{"compound": "BaBi2S4", "space_group": "Cc, No. 9", "method": "r²SCAN+rVV10", "calculated minimum direct band gap [eV]": 2.11, "calculated band gap including spin-orbit coupling [eV]": 1.62}
{"compound": "Ca2In2S5", "space_group": "P-3m1", "system": "electrons", "method": "HSE06+SOC", "maximum power factor divided by relaxation time at 300 K [×10¹⁰ W/(m K² s)]": 2.2, "maximum power factor divided by relaxation time at 600 K [×10¹⁰ W/(m K² s)]": 5.6, "maximum power factor divided by relaxation time at 900 K [×10¹⁰ W/(m K² s)]": 8.9}
{"compound": "Pd12Au3Sb", "space_group": "P4/mmm, No. 123", "method": "r2SCAN", "remark": "metallic, and in good metals electrons carry most of the heat", "K/μ": 4.16, "P-wave velocity VP [km s⁻¹]": 4.15, "vt [km s⁻¹]": 1.77, "average sound velocity [km s⁻¹]": 2.00, "θ_Debye [K]": 238, "κ_min [W/(m·K)]": 0.68}
{"compound": "Ge2Te3", "space_group": "R-3m, No. 166", "method": "r²SCAN+rVV10", "n(Ge 4s) per atom summed over filled states": 1.7, "occupied Ge 4s band centre relative to EF [eV]": -8.04, "n(Ge 4p) per atom summed over filled states": 2.4, "n(Te 5s) per atom summed over filled states": 1.8, "occupied Te 5s band centre relative to EF [eV]": -11.10, "n(Te 5p) per atom summed over filled states": 4.1}
{"compound": "Y3Pt4Ga2", "space_group": "C2/m, No. 12", "method": "r2SCAN", "elastic constant C44 [GPa]": 28.5, "elastic constant C55 [GPa]": 42.9, "elastic constant C66 [GPa]": 36.0, "elastic constant C15 [GPa]": -13.3, "elastic constant C25 [GPa]": -27.9, "elastic constant C35 [GPa]": -8.6}
{"compound": "ordered LuIn0.5Ga0.5N2", "space_group": "Amm2, No. 38", "method": "PBEsol", "lowest ω_opt(Γ) (< 0 if imaginary) [cm^-1]": 68.40, "mean clamped-ion dielectric constant": 6.975, "direction-averaged n(0)": 2.641}
{"compound": "Ti4Pd2N", "space_group": "Fd-3m, No. 227", "method": "r2SCAN", "zz component of the N electric-field-gradient tensor in its principal axis system [×10²¹ V/m²]": 0.52, "EFG asymmetry parameter η at the N site": 0.00, "magnitude of CQ(N) [MHz]": 0.258, "N NQR frequency ν_NQR (highest line) [MHz]": 0.193}
{"compound": "La2MgAl3", "space_group": "R-3m", "method": "r2SCAN", "zz component of the La electric-field-gradient tensor in its principal axis system [×10²¹ V/m²]": 9.41, "EFG asymmetry parameter η at the La site": 0.00, "magnitude of CQ(La) [MHz]": 46.9, "La NQR frequency ν_NQR (highest line) [MHz]": 10.0, "zz component of the Mg electric-field-gradient tensor in its principal axis system [×10²¹ V/m²]": 0.07, "EFG asymmetry parameter η at the Mg site": 0.00}